Simulation summary

Formula; Symmetry; System; Theory; Remark; Result
Cu6PdGe; P-6m2, hexagonal; -; hybrid DFT (HSE06); doubtful: it includes the strain energy of another functional's geometry; E_form -0.09 eV/atom
W9Sc7C16; R-3m, rhombohedral; -; DFT (r2SCAN); -; atomic volume 11.0 Å3/atom
Cu3IrMg4; P4/mmm, tetragonal; -; DFT (r2SCAN); -; computed energy gap 0.00 eV
cassiterite (SnO2); -; O-site F complexed with the Sn vacancy (F(O)–V(Sn)); hybrid DFT (HSE06); "the host may rearrange around F_O–v_Sn(+1); F_O–v_Sn can rearrange into a lower defect; v_Sn(0) can rearrange into a lower defect; the host may rearrange around v_Sn(0); v_Sn can rearrange into a lower defect"; pair binding energy (positive means attraction) for EF = Ev + Eg/2 1.48 eV
Ti2Mn3Li3O10; P-1, triclinic; -; r2SCAN+U shifted to the HSE06 gap; -; "refractive index n (λ → ∞) 2.12; high-frequency dielectric constant ε∞ 4.49; refractive index at a wavelength of 589 nm 2.21; long-wavelength birefringence 0.192; birefringence at 589 nm 0.236; Abbe value 14"
AlLaSeS; Pm, monoclinic; +1.6% biaxial strain parallel to (001), zero out-of-plane strain; HISS; -; computed energy gap 1.03 eV
IrScF6; R-3, rhombohedral; CB electrons; HSE06 + spin-orbit coupling; -; "Seebeck coefficient at 600 K and a carrier concentration of 1e+18 cm⁻³ -791 uV/K; Seebeck coefficient at 600 K and a carrier concentration of 1e+19 cm⁻³ -592 uV/K; Seebeck coefficient at 600 K and a carrier concentration of 1e+20 cm⁻³ -394 uV/K; Seebeck coefficient at 600 K and a carrier concentration of 1e+21 cm⁻³ -196 uV/K"
film of α-Ga(001) on orthorhombic CaSO4(001); -; -; r2SCAN+rVV10; -; "shortest nearest-neighbour distance across the interface 2.44 angstrom; potential step due to the interface dipole 0.30 eV"
Mg2AgCs3Cl8; P-3m1, trigonal; -; hybrid DFT (HSE06); -; "computed minimum direct band gap 5.23 eV; computed E_gap with SO coupling 5.17 eV"
Au2GeSb; R-3m, rhombohedral; -; DFT (r2SCAN); -; "interband ε2 at 3 eV 7.7; interband ε2 at 5 eV 3.3"
rocksalt PbS; -; (111)-plane biaxial strain: +2%; PET-OMAD-S (machine-learned potential); -; lowest optical-branch frequency at the BZ center (negative for an imaginary mode) 48.97 1/cm
AlPd2Y; P63/mmc, hexagonal; -; DFT (r2SCAN); -; phonon energy at which the cumulative resistivity at 77 K reaches 50% of its total 13 meV
Hf5MgN6; C2/m, monoclinic; -; DFT (r2SCAN); -; E_form -1.87 eV/atom
Mo5N6; P63/mcm, hexagonal; -; r2SCAN+rVV10; -; E_form -0.54 eV/atom
HgCu2GeTeS3; Cm, monoclinic; -; r2SCAN+rVV10; -; "G 25 GPa; elastic modulus (E) 68 GPa"
brownmillerite Al2Ca2O5; -; Ca-site Y (Y(Ca)), site fraction 1/8; DFT (r2SCAN); doubtful: the result may have an error that comes from the set-up or the analysis; maximum atom-resolved spin moment 0.065 Bohr magnetons